First-principles data

[DFT-r2SCAN] SbO2(OH) (Fdd2, orthorhombic): hull distance = 25 meV per atom, cohesive energy per atom = 3.96 eV per atom, theoretical density = 4.05 g/cm^3, spin-orbit-corrected formation energy per atom = -1.271 eV per atom
[r²SCAN+rVV10] Tl2PbHgI6 (P1): hull distance = 73 meV per atom, cohesive energy per atom = 2.28 eV per atom, theoretical density = 6.08 g/cm^3, spin-orbit-corrected formation energy per atom = -0.489 eV per atom
[r²SCAN+rVV10] Ac6MnSi2S14 (P3, trigonal): hull distance = 0.0 meV per atom, cohesive energy per atom = 5.49 eV per atom, theoretical density = 5.54 g/cm^3, spin-orbit-corrected formation energy per atom = -2.046 eV per atom
[r²SCAN+U] beta-copper(II) pyrovanadate: hull distance = 0.0 meV per atom, theoretical density = 3.85 g/cm^3; vs experiment: density = 3.869 g/cm³ (β (ziesite), calculated from X-ray cell)
[DFT-r2SCAN] Ca2GaGeN (P21/m): hull distance = 0.0 meV per atom, cohesive energy per atom = 3.98 eV per atom, theoretical density = 3.89 g/cm^3
[r²SCAN+rVV10] CaH3SBr3 (Cm, monoclinic): hull distance = 10 meV per atom, cohesive energy per atom = 3.10 eV per atom, theoretical density = 3.04 g/cm^3
[r²SCAN+rVV10] Rb2AgRuBr6 (C2/m, monoclinic): hull distance = 23 meV per atom, cohesive energy per atom = 3.09 eV per atom, theoretical density = 4.70 g/cm^3
[r²SCAN+rVV10] RbTc3Br10 (C2/m): hull distance = 45 meV per atom, cohesive energy per atom = 3.28 eV per atom, theoretical density = 4.85 g/cm^3